Simulation summary

PBE+D3(BJ) predicts that VSSe (P3m1) has a cell volume V (Z = 2) of 106.6 Å³. DFT (r2SCAN) predicts that lithium manganese chromium oxide (LiMnCr2O6) (R3) has a cell volume V (hexagonal axes) of 276.0 Å³ and a number of formula units Z of 3. hybrid DFT (HSE06) gives Ca2ZnGa3Al4 intermetallic (P-4m2) a cell volume V of 200.9 Å³ and a number of atoms in the cell of 10. HSE06+D3 gives SbSeI (Pnma) a cell volume V (Z = 4) of 353.9 Å³. r²SCAN+rVV10 predicts that TlKAsSe3 (Pmmn) has a cell volume V of 366.5 Å³, a number of formula units Z of 2 and a volume per atom of 30.54 Å³. hybrid DFT (HSE06) gives CaGe3Se4 (R3) a cell volume V (hexagonal axes, Z = 3) of 613.2 Å³. PET-OMat-S+D3(BJ) (machine-learned potential) predicts that tellurium dioxide (TeO2) (Pmc2_1) has a cell volume V of 183.5 Å³, a number of atoms in the cell of 12 and a volume per atom of 15.29 Å³. DFT (r2SCAN) gives Sc2Hf3N6 (C2/m) a cell volume V of 277.2 Å³ and a number of formula units Z of 2. DFT (PBE) gives tantalum vanadium ruthenium boride (Ta2VRu3B3) (Pmma) a cell volume V (18 atoms) of 213.1 Å³. DFT (r2SCAN) gives calcium bismuth sulfide (CaBi6S4) (P-3m1) a cell volume V (Z = 2) of 665.7 Å³ and a volume per atom of 30.26 Å³. SevenNet-l3i5 (machine-learned potential) gives strontium metatantalate (SrTa2O6) (C2/m) a cell volume V (Z = 2) of 272.1 Å³. MACE-MPA-0 (machine-learned potential) gives Mn6Fe6CoNi2 (Cm) a cell volume V (Z = 2) of 328.4 Å³ and a volume per atom of 10.95 Å³.